We ran r2SCAN + SOC on Cu3Ni2 (space group R-3m) and found that its μ_orb of Ni (spins ∥ c) is 0.037 Bohr magnetons and its Ni orbital moment for magnetization along the a axis is 0.028 Bohr magnetons.
When Al2Cu4MnTi (space group P4/mmm) is calculated with r2SCAN + SOC, the μ_orb of Ti (spins ∥ c) is 0.000 Bohr magnetons and the Ti orbital moment for magnetization along the a axis is -0.003 Bohr magnetons.
We ran r2SCAN + SOC on Te4V (space group P4/nbm) and found that its μ_orb of V (spins ∥ c) is -0.025 Bohr magnetons.
We ran r2SCAN + SOC on FeV5W4 (space group P4/mmm) and found that its μ_orb of Fe (spins ∥ c) is 0.048 Bohr magnetons and its Fe orbital moment for magnetization along the a axis is 0.058 Bohr magnetons.